According to r2SCAN+rVV10 with HSE06 band edges, Se vacancy in Ga4SnSb2Se (I-42m) has a zero-phonon line for electron capture in charge state -1 of 0.50 eV, a lattice relaxation energy for electron capture by the -1 charge state of 0.60 eV, a ⟨ħω⟩ (e⁻ capture, initial q = -1) of 7 meV, a Huang–Rhys factor (lower bound) for electron capture in the -1 charge state of 85.8 and a classical electron capture barrier ΔE_b (initial charge -1) of 0.00 eV.

According to r2SCAN with HSE06 band edges, substitutional Si on the P site (Si_P) in α-iron tetraphosphide (4e (0.49, 0.22, 0.97)) has a zero-phonon line for electron capture in charge state 0 of 1.26 eV, a lattice relaxation energy for electron capture by the 0 charge state of 0.42 eV, a ⟨ħω⟩ (e⁻ capture, initial q = 0) of 38 meV, a Huang–Rhys factor (lower bound) for electron capture in the 0 charge state of 11.0, a classical electron capture barrier ΔE_b (initial charge 0) of 0.43 eV and a photoluminescence peak energy for radiative recombination of a conduction-band electron with the defect in charge state 0 of 0.84 eV.

At the r2SCAN with HSE06 band edges level, a Na-on-Mg antisite (Na_Mg) in sodium magnesium sulfide Na6MgS4 (P6_3mc, #186) shows a zero-phonon line for electron capture in charge state 0 of 2.43 eV, a lattice relaxation energy for electron capture by the 0 charge state of 0.72 eV, a ⟨ħω⟩ (e⁻ capture, initial q = 0) of 26 meV, a Huang–Rhys factor (lower bound) for electron capture in the 0 charge state of 27.6, a classical electron capture barrier ΔE_b (initial charge 0) of 1.02 eV and a photoluminescence peak energy for radiative recombination of a conduction-band electron with the defect in charge state 0 of 1.71 eV.

According to r2SCAN with HSE06 band edges, a native O interstitial (O_i) in Aurivillius-phase Bi2O9W2 (Pbcn, #60) (remark: further charges may be stable) has a 0–0 transition energy for hole capture starting from charge state -2 of 2.02 eV, a lattice relaxation energy for hole capture by the -2 charge state of 1.13 eV, a mean phonon energy ħω for hole capture at q = -2 of 47 meV, a lower limit of the Huang-Rhys parameter for hole capture at q = -2 of 24.0, a classical NMP hole-capture barrier (initial charge state -2) of 0.18 eV and a vertical emission energy for radiative hole capture by the -2 state of 0.89 eV.

At the r2SCAN+rVV10 with HSE06 band edges level, Sm on Ge's site in β-GeS2 (P21/c) (site 4e at 0.17 0.69 0.78) shows a zero-phonon line for electron capture in charge state 0 of 2.25 eV, a lattice relaxation energy for electron capture by the 0 charge state of 0.58 eV, a ⟨ħω⟩ (e⁻ capture, initial q = 0) of 36 meV, a Huang–Rhys factor (lower bound) for electron capture in the 0 charge state of 16.4, a classical electron capture barrier ΔE_b (initial charge 0) of 1.19 eV and a photoluminescence peak energy for radiative recombination of a conduction-band electron with the defect in charge state 0 of 1.67 eV.

At the r2SCAN with HSE06 band edges level, a Cd-site vacancy (V_Cd) in ordered Cd0.2Zn0.8Se (I-4m2, #119) shows a zero-phonon line for electron capture in charge state -1 of 1.17 eV, a lattice relaxation energy for electron capture by the -1 charge state of 0.37 eV, a ⟨ħω⟩ (e⁻ capture, initial q = -1) of 18 meV, a Huang–Rhys factor (lower bound) for electron capture in the -1 charge state of 20.3, a classical electron capture barrier ΔE_b (initial charge -1) of 0.44 eV and a photoluminescence peak energy for radiative recombination of a conduction-band electron with the defect in charge state -1 of 0.80 eV.

At the r2SCAN with HSE06 band edges level, a Sb-on-Cu antisite (Sb_Cu) in Cu3SbSe3 (Pnma, #62) (4c (0.21, 0.25, 0.05)) (remark: further charges may be stable) shows a zero-phonon line for electron capture in charge state +2 of 0.72 eV, a lattice relaxation energy for electron capture by the +2 charge state of 0.20 eV, a ⟨ħω⟩ (e⁻ capture, initial q = +2) of 13 meV, a Huang–Rhys factor (lower bound) for electron capture in the +2 charge state of 15.6, a classical electron capture barrier ΔE_b (initial charge +2) of 0.34 eV and a photoluminescence peak energy for radiative recombination of a conduction-band electron with the defect in charge state +2 of 0.52 eV.

According to r2SCAN with HSE06 band edges, substitutional N on the O site (N_O) in AlBaFO4Sr2 (I4/mcm, #140) has a zero-phonon line for electron capture in charge state 0 of 3.46 eV, a lattice relaxation energy for electron capture by the 0 charge state of 1.06 eV, a ⟨ħω⟩ (e⁻ capture, initial q = 0) of 54 meV, a Huang–Rhys factor (lower bound) for electron capture in the 0 charge state of 19.7, a classical electron capture barrier ΔE_b (initial charge 0) of 1.36 eV and a photoluminescence peak energy for radiative recombination of a conduction-band electron with the defect in charge state 0 of 2.40 eV.

At the r2SCAN with HSE06 band edges level, a vanadium-on-Lu antisite in zircon-type lutetium vanadate shows a zero-phonon line for electron capture in charge state +1 of 2.29 eV, a lattice relaxation energy for electron capture by the +1 charge state of 0.72 eV, a ⟨ħω⟩ (e⁻ capture, initial q = +1) of 82 meV, a Huang–Rhys factor (lower bound) for electron capture in the +1 charge state of 8.8, a classical electron capture barrier ΔE_b (initial charge +1) of 0.85 eV and a photoluminescence peak energy for radiative recombination of a conduction-band electron with the defect in charge state +1 of 1.56 eV.

According to r2SCAN with HSE06 band edges, substitutional N on the O site (N_O) in DyNbO4 (dysprosium orthoniobate) (I4_1/a, #88) (remark: further charges may be stable) has a zero-phonon line for electron capture in charge state 0 of 3.58 eV, a lattice relaxation energy for electron capture by the 0 charge state of 1.22 eV, a ⟨ħω⟩ (e⁻ capture, initial q = 0) of 57 meV, a Huang–Rhys factor (lower bound) for electron capture in the 0 charge state of 21.4, a classical electron capture barrier ΔE_b (initial charge 0) of 1.13 eV and a photoluminescence peak energy for radiative recombination of a conduction-band electron with the defect in charge state 0 of 2.35 eV.

At the r2SCAN with HSE06 band edges level, substitutional Eu on the Ca site (Eu_Ca) in titanite-type CaGe2O5 (C2/c, #15) shows a 0–0 transition energy for hole capture starting from charge state 0 of 3.10 eV, a lattice relaxation energy for hole capture by the 0 charge state of 0.68 eV, a mean phonon energy ħω for hole capture at q = 0 of 58 meV, a lower limit of the Huang-Rhys parameter for hole capture at q = 0 of 11.6, a classical NMP hole-capture barrier (initial charge state 0) of 2.17 eV and a vertical emission energy for radiative hole capture by the 0 state of 2.42 eV.

At the r2SCAN+rVV10 with HSE06 band edges level, an O-site vacancy (v_O) in VOF3 (vanadium trifluoride oxide) (P2_1/c, #14) (remark: further charges may be stable) shows a 0–0 transition energy for hole capture starting from charge state 0 of 3.51 eV, a lattice relaxation energy for hole capture by the 0 charge state of 0.81 eV, a mean phonon energy ħω for hole capture at q = 0 of 65 meV, a classical NMP hole-capture barrier (initial charge state 0) of 2.25 eV, a vertical emission energy for radiative hole capture by the 0 state of 2.70 eV and an emission linewidth at 300 K for hole capture by the 0 charge state of 0.59 eV.

According to r2SCAN with HSE06 band edges, a Zn-site vacancy (V_Zn) in ordered Mg0.125Zn0.875O (Cm, #8) (crystallographic site 2a located at 0.09, 0, 0.67) has a zero-phonon line for electron capture in charge state -1 of 1.25 eV, a lattice relaxation energy for electron capture by the -1 charge state of 0.57 eV, a ⟨ħω⟩ (e⁻ capture, initial q = -1) of 52 meV, a Huang–Rhys factor (lower bound) for electron capture in the -1 charge state of 10.9, a classical electron capture barrier ΔE_b (initial charge -1) of 0.20 eV and a photoluminescence peak energy for radiative recombination of a conduction-band electron with the defect in charge state -1 of 0.68 eV.

According to r2SCAN with HSE06 band edges, N on O's site in Hf7ZrO16 (P1) (site 1a at 0.68 0.43 0.3) (remark: further charges may be stable) has a zero-phonon line for electron capture in charge state 0 of 4.33 eV, a lattice relaxation energy for electron capture by the 0 charge state of 1.22 eV, a ⟨ħω⟩ (e⁻ capture, initial q = 0) of 55 meV, a Huang–Rhys factor (lower bound) for electron capture in the 0 charge state of 22.1 and a photoluminescence peak energy for radiative recombination of a conduction-band electron with the defect in charge state 0 of 3.11 eV.

At the r2SCAN with HSE06 band edges level, a Li interstitial defect (Li_i) in IrF3 (iridium(III) fluoride) (R-3c, #167) (remark: further charges may be stable) shows a 0–0 transition energy for hole capture starting from charge state 0 of 2.14 eV, a lattice relaxation energy for hole capture by the 0 charge state of 0.51 eV, a mean phonon energy ħω for hole capture at q = 0 of 43 meV, a lower limit of the Huang-Rhys parameter for hole capture at q = 0 of 12.0, a classical NMP hole-capture barrier (initial charge state 0) of 1.28 eV and a vertical emission energy for radiative hole capture by the 0 state of 1.62 eV.

According to r2SCAN with HSE06 band edges, a La-on-W antisite (La_W) in lanthanum tungsten oxide La6WO12 (R-3, #148) (remark: further charges may be stable) has a zero-phonon line for electron capture in charge state -2 of 3.48 eV, a lattice relaxation energy for electron capture by the -2 charge state of 0.80 eV, a ⟨ħω⟩ (e⁻ capture, initial q = -2) of 50 meV, a Huang–Rhys factor (lower bound) for electron capture in the -2 charge state of 16.1, a classical electron capture barrier ΔE_b (initial charge -2) of 2.24 eV and a photoluminescence peak energy for radiative recombination of a conduction-band electron with the defect in charge state -2 of 2.68 eV.

At the r2SCAN with HSE06 band edges level, an O-site vacancy (V_O) in calcium copper oxide CaCu2O4 (I4_1/a, #88) (remark: further charges may be stable) shows a zero-phonon line for electron capture in charge state +2 of 1.55 eV, a lattice relaxation energy for electron capture by the +2 charge state of 0.17 eV, a ⟨ħω⟩ (e⁻ capture, initial q = +2) of 57 meV, a Huang–Rhys factor (lower bound) for electron capture in the +2 charge state of 2.9, a classical electron capture barrier ΔE_b (initial charge +2) of 2.84 eV and a photoluminescence peak energy for radiative recombination of a conduction-band electron with the defect in charge state +2 of 1.38 eV.

At the r2SCAN with HSE06 band edges level, substitutional Co on the Ga site (Co_Ga) in Ag2Ga2S3Te (C2, #5) shows a zero-phonon line for electron capture in charge state 0 of 1.14 eV, a lattice relaxation energy for electron capture by the 0 charge state of 0.13 eV, a photoluminescence peak energy for radiative recombination of a conduction-band electron with the defect in charge state 0 of 1.01 eV and an emission bandwidth at 300 K for electron capture by a center of charge 0 of 0.20 eV.

At the r2SCAN with HSE06 band edges level, a native O interstitial (O_i) in K2O12P4Sr (I-4, #82) shows a zero-phonon line for electron capture in charge state -1 of 3.42 eV, a lattice relaxation energy for electron capture by the -1 charge state of 1.81 eV, a ⟨ħω⟩ (e⁻ capture, initial q = -1) of 80 meV, a classical electron capture barrier ΔE_b (initial charge -1) of 0.36 eV, a photoluminescence peak energy for radiative recombination of a conduction-band electron with the defect in charge state -1 of 1.61 eV and an emission bandwidth at 300 K for electron capture by a center of charge -1 of 0.93 eV.

According to r2SCAN with HSE06 band edges, a Sr-site vacancy (V_Sr) in SrY2O4 (strontium yttrate) (Fd-3m, #227) has a zero-phonon line for electron capture in charge state -1 of 3.48 eV, a lattice relaxation energy for electron capture by the -1 charge state of 1.22 eV, a ⟨ħω⟩ (e⁻ capture, initial q = -1) of 48 meV, a Huang–Rhys factor (lower bound) for electron capture in the -1 charge state of 25.4, a classical electron capture barrier ΔE_b (initial charge -1) of 1.04 eV and a photoluminescence peak energy for radiative recombination of a conduction-band electron with the defect in charge state -1 of 2.26 eV.

At the r2SCAN+rVV10 with HSE06 band edges level, a Te-site vacancy (V_Te) in barium aluminum telluride BaAl2Te4 (P4/nbm, #125) (remark: further charges may be stable) shows a zero-phonon line for electron capture in charge state +2 of 1.34 eV, a lattice relaxation energy for electron capture by the +2 charge state of 0.93 eV, a ⟨ħω⟩ (e⁻ capture, initial q = +2) of 7 meV, a Huang–Rhys factor (lower bound) for electron capture in the +2 charge state of 134.4 and a classical electron capture barrier ΔE_b (initial charge +2) of 0.04 eV.

According to r2SCAN+rVV10 with HSE06 band edges, substitutional C on the O site (C_O) in SnO (tin(II) oxide) (Pmn2_1, #31) has a zero-phonon line for electron capture in charge state 0 of 1.41 eV, a lattice relaxation energy for electron capture by the 0 charge state of 0.32 eV, a ⟨ħω⟩ (e⁻ capture, initial q = 0) of 45 meV, a Huang–Rhys factor (lower bound) for electron capture in the 0 charge state of 7.2, a classical electron capture barrier ΔE_b (initial charge 0) of 0.91 eV and a photoluminescence peak energy for radiative recombination of a conduction-band electron with the defect in charge state 0 of 1.09 eV.

At the r2SCAN with HSE06 band edges level, substitutional Si on the Al site (Si_Al) in Ag2AlBSe4 (I-4, #82) shows a 0–0 transition energy for hole capture starting from charge state -1 of 1.48 eV, a lattice relaxation energy for hole capture by the -1 charge state of 0.56 eV, a vertical emission energy for radiative hole capture by the -1 state of 0.92 eV and an emission linewidth at 300 K for hole capture by the -1 charge state of 0.41 eV.

At the r2SCAN with HSE06 band edges level, substitutional Cr on the Nb site (Cr_Nb) in SrBi2Nb2O9 (strontium bismuth niobium oxide) (Cmc2_1, #36) shows a 0–0 transition energy for hole capture starting from charge state -1 of 1.85 eV, a lattice relaxation energy for hole capture by the -1 charge state of 0.90 eV, a mean phonon energy ħω for hole capture at q = -1 of 62 meV, a lower limit of the Huang-Rhys parameter for hole capture at q = -1 of 14.4, a classical NMP hole-capture barrier (initial charge state -1) of 0.26 eV and a vertical emission energy for radiative hole capture by the -1 state of 0.96 eV.